Simulation summary

KBaYSi2O7 (space group P21/c) by DFT-r2SCAN → Si 3p PDOS per atom integrated over occupied states 0.9, occupied Si 3p band centre relative to the VBM -3.55 eV, O 2p PDOS per atom integrated over occupied states 5.2, occupied O 2p band centre relative to the VBM -1.92 eV
GaInZn4O7 (space group P63/mmc) by DFT-r2SCAN → Ga 4s PDOS per atom integrated over occupied states 0.5, occupied Ga 4s band centre relative to the VBM -6.69 eV, Ga 4p PDOS per atom integrated over occupied states 0.7, occupied Ga 4p band centre relative to the VBM -4.64 eV, O 2p PDOS per atom integrated over occupied states 5.2, occupied O 2p band centre relative to the VBM -2.88 eV
CuAgI2 (space group Pmn21) by r2SCAN+rVV10 → Ag 4d PDOS per atom integrated over occupied states 9.9, occupied Ag 4d band centre relative to the VBM -3.76 eV, Cu 3d PDOS per atom integrated over occupied states 9.9, occupied Cu 3d band centre relative to the VBM -1.52 eV, I 5p PDOS per atom integrated over occupied states 5.4, occupied I 5p band centre relative to the VBM -3.57 eV
PtNi2Ag3O6 (space group C2/m) by r2SCAN+U → Ag 4d PDOS per atom integrated over occupied states 9.7, occupied Ag 4d band centre relative to EF -3.60 eV, Ni 3d PDOS per atom integrated over occupied states 8.2, occupied Ni 3d band centre relative to EF -2.93 eV, Pt 5d PDOS per atom integrated over occupied states 7.6, occupied Pt 5d band centre relative to EF -3.93 eV
Au2RhMg3Y3 (space group P-62m) by DFT-r2SCAN → Y 4d PDOS per atom integrated over occupied states 2.2, occupied Y 4d band centre relative to EF -2.13 eV, Rh 4d PDOS per atom integrated over occupied states 8.8, occupied Rh 4d band centre relative to EF -2.28 eV, Au 5d PDOS per atom integrated over occupied states 9.6, occupied Au 5d band centre relative to EF -5.27 eV
Ba5Ru3O12 (space group Pnma) by DFT-r2SCAN → Ba 5p PDOS per atom integrated over occupied states 5.9, occupied Ba 5p band centre relative to the VBM -12.27 eV, Ru 4d PDOS per atom integrated over occupied states 5.7, occupied Ru 4d band centre relative to the VBM -4.64 eV, O 2p PDOS per atom integrated over occupied states 5.0, occupied O 2p band centre relative to the VBM -3.60 eV
BaMn2P2O8 (space group C2) by r2SCAN+U → O 2p PDOS per atom integrated over occupied states 5.1, occupied O 2p band centre relative to the VBM -3.99 eV
AuSrBaP (space group F-43m) by r2SCAN+rVV10 → Ba 5p PDOS per atom integrated over occupied states 6.0, occupied Ba 5p band centre relative to the VBM -13.25 eV, Au 5d PDOS per atom integrated over occupied states 9.9, occupied Au 5d band centre relative to the VBM -3.99 eV, P 3p PDOS per atom integrated over occupied states 4.8, occupied P 3p band centre relative to the VBM -1.19 eV
AlSr4Sb4 (space group P42/nmc) by r2SCAN+rVV10 → Al 3p PDOS per atom integrated over occupied states 2.2, Sb 5s PDOS per atom integrated over occupied states 1.7, occupied Sb 5s band centre relative to EF -8.38 eV, Sb 5p PDOS per atom integrated over occupied states 4.5, occupied Sb 5p band centre relative to EF -1.24 eV
Pd4LaCa (space group F-43m) by DFT-r2SCAN → La 5d PDOS per atom integrated over occupied states 2.3, occupied La 5d band centre relative to EF -2.58 eV, La 4f PDOS per atom integrated over occupied states 0.2, occupied La 4f band centre relative to EF -2.36 eV, Pd 4d PDOS per atom integrated over occupied states 9.4, occupied Pd 4d band centre relative to EF -2.90 eV
TiCo4In (space group F-43m) by DFT-r2SCAN → Ti 3d PDOS per atom integrated over occupied states 2.9, occupied Ti 3d band centre relative to EF -2.16 eV, Co 3d PDOS per atom integrated over occupied states 7.7, occupied Co 3d band centre relative to EF -2.88 eV, In 5s PDOS per atom integrated over occupied states 1.2, occupied In 5s band centre relative to EF -7.14 eV
HgYKSe3 (space group Cmcm) by r2SCAN+rVV10 → K 3p PDOS per atom integrated over occupied states 6.0, occupied K 3p band centre relative to the VBM -13.57 eV, Y 4d PDOS per atom integrated over occupied states 1.8, Hg 5d PDOS per atom integrated over occupied states 9.9, occupied Hg 5d band centre relative to the VBM -6.84 eV, Se 4p PDOS per atom integrated over occupied states 4.9
Bi3GaTe6 (space group Cmc21) by r2SCAN+rVV10 → Bi 6s PDOS per atom integrated over occupied states 2.0, occupied Bi 6s band centre relative to the VBM -10.80 eV, Bi 6p PDOS per atom integrated over occupied states 2.5, Ga 4s PDOS per atom integrated over occupied states 1.2, occupied Ga 4s band centre relative to the VBM -7.07 eV, Ga 4p PDOS per atom integrated over occupied states 1.9
Fe2TlNaI8 (space group C2/m) by r2SCAN+U+rVV10 → Tl 6s PDOS per atom integrated over occupied states 2.0, occupied Tl 6s band centre relative to the VBM -3.96 eV, Tl 6p PDOS per atom integrated over occupied states 0.9, Fe 3d PDOS per atom integrated over occupied states 6.1, occupied Fe 3d band centre relative to the VBM -5.59 eV, I 5p PDOS per atom integrated over occupied states 5.4
Ga4Zn5 (space group I4/mmm) by DFT-r2SCAN → Zn 3d PDOS per atom integrated over occupied states 10, occupied Zn 3d band centre relative to EF -7.83 eV, Ga 4s PDOS per atom integrated over occupied states 1.3, occupied Ga 4s band centre relative to EF -6.23 eV, Ga 4p PDOS per atom integrated over occupied states 2.4, occupied Ga 4p band centre relative to EF -4.43 eV
AlIn3La3Ge2 (space group P-62m) by DFT-r2SCAN → La 5d PDOS per atom integrated over occupied states 2.2, occupied La 5d band centre relative to EF -2.38 eV, La 4f PDOS per atom integrated over occupied states 0.2, occupied La 4f band centre relative to EF -1.73 eV, In 5s PDOS per atom integrated over occupied states 1.1, occupied In 5s band centre relative to EF -5.88 eV
CdAu2Ce (space group Fm-3m) by DFT-r2SCAN → Ce 5d PDOS per atom integrated over occupied states 2.6, occupied Ce 5d band centre relative to EF -2.81 eV, Ce 4f PDOS per atom integrated over occupied states 1.2, occupied Ce 4f band centre relative to EF -0.41 eV, Au 5d PDOS per atom integrated over occupied states 9.6, occupied Au 5d band centre relative to EF -4.66 eV
Zn6YCa2 (space group P6/mmm) by DFT-r2SCAN → Y 4d PDOS per atom integrated over occupied states 2.6, occupied Y 4d band centre relative to EF -1.91 eV, Zn 3d PDOS per atom integrated over occupied states 10, occupied Zn 3d band centre relative to EF -7.29 eV
Sr6Bi2PN (space group P21/c) by r2SCAN+rVV10 → Bi 6s PDOS per atom integrated over occupied states 1.8, occupied Bi 6s band centre relative to the VBM -9.83 eV, Bi 6p PDOS per atom integrated over occupied states 4.9, occupied Bi 6p band centre relative to the VBM -1.29 eV, P 3p PDOS per atom integrated over occupied states 5.0, occupied P 3p band centre relative to the VBM -1.13 eV
ordered PdSn0.5Ge0.5 (space group Pmc21) by DFT-r2SCAN → Ge 4s PDOS per atom integrated over occupied states 1.5, occupied Ge 4s band centre relative to EF -8.68 eV, Ge 4p PDOS per atom integrated over occupied states 2.6, occupied Ge 4p band centre relative to EF -3.68 eV
Zn4Ca3Si2 (space group C2/m) by DFT-r2SCAN → Zn 3d PDOS per atom integrated over occupied states 10, occupied Zn 3d band centre relative to EF -7.53 eV, Si 3p PDOS per atom integrated over occupied states 4.3, occupied Si 3p band centre relative to EF -2.27 eV
K2PtNp3O12 (space group R-3m) by r2SCAN+U → Np 5f PDOS per atom integrated over occupied states 3.5, occupied Np 5f band centre relative to the VBM -1.91 eV, O 2p PDOS per atom integrated over occupied states 4.6, occupied O 2p band centre relative to the VBM -2.74 eV
Au3Pd2Fe (space group P-1) by DFT-r2SCAN → Fe 3d PDOS per atom integrated over occupied states 6.4, occupied Fe 3d band centre relative to EF -3.70 eV, Pd 4d PDOS per atom integrated over occupied states 9.4, occupied Pd 4d band centre relative to EF -2.57 eV, Au 5d PDOS per atom integrated over occupied states 9.7, occupied Au 5d band centre relative to EF -4.46 eV
Tc2ThSi2 (space group I4/mmm) by DFT-r2SCAN → Th 6d PDOS per atom integrated over occupied states 2.7, occupied Th 6d band centre relative to EF -2.76 eV, Th 5f PDOS per atom integrated over occupied states 0.5, occupied Th 5f band centre relative to EF -1.75 eV, Tc 4d PDOS per atom integrated over occupied states 6.3, occupied Tc 4d band centre relative to EF -2.04 eV
Zn2Au4AgSi (space group R-3m) by DFT-r2SCAN → Ag 4d PDOS per atom integrated over occupied states 9.9, occupied Ag 4d band centre relative to EF -5.26 eV, Au 5d PDOS per atom integrated over occupied states 9.7, occupied Au 5d band centre relative to EF -5.16 eV, Zn 3d PDOS per atom integrated over occupied states 10, occupied Zn 3d band centre relative to EF -7.93 eV
Ga4PdIr3La2 (space group P-4m2) by DFT-r2SCAN → La 5d PDOS per atom integrated over occupied states 2.0, occupied La 5d band centre relative to EF -2.98 eV, La 4f PDOS per atom integrated over occupied states 0.2, occupied La 4f band centre relative to EF -2.02 eV, Ir 5d PDOS per atom integrated over occupied states 8.1, occupied Ir 5d band centre relative to EF -2.66 eV
iron(II) chloride (space group C2/m) by r2SCAN+U+rVV10 → Fe 3d PDOS per atom integrated over occupied states 6.2, occupied Fe 3d band centre relative to the VBM -3.51 eV, Cl 3p PDOS per atom integrated over occupied states 5.6, occupied Cl 3p band centre relative to the VBM -2.84 eV
cesium bisulfate (space group P21/m) by DFT-r2SCAN → O 2p PDOS per atom integrated over occupied states 4.9, occupied O 2p band centre relative to the VBM -2.62 eV
ordered Cs0.5K1.5MgSn (space group Pm) by DFT-r2SCAN → Sn 5p PDOS per atom integrated over occupied states 4.1, occupied Sn 5p band centre relative to the VBM -0.79 eV
Ir2Mg3Sr2 (space group C2/m) by DFT-r2SCAN → Ir 5d PDOS per atom integrated over occupied states 8.8, occupied Ir 5d band centre relative to EF -1.88 eV
Pd2Ni2Ti2ZrAs4 (space group Pm) by DFT-r2SCAN → Pd 4d PDOS per atom integrated over occupied states 9.2, occupied Pd 4d band centre relative to EF -3.80 eV, As 4s PDOS per atom integrated over occupied states 1.6, occupied As 4s band centre relative to EF -12.16 eV, As 4p PDOS per atom integrated over occupied states 3.8, occupied As 4p band centre relative to EF -4.27 eV
AlMg2La3 (space group P-3m1) by DFT-r2SCAN → La 5d PDOS per atom integrated over occupied states 2.6, occupied La 5d band centre relative to EF -1.24 eV, La 4f PDOS per atom integrated over occupied states 0.1, occupied La 4f band centre relative to EF -0.73 eV, Al 3p PDOS per atom integrated over occupied states 2.2, occupied Al 3p band centre relative to EF -1.30 eV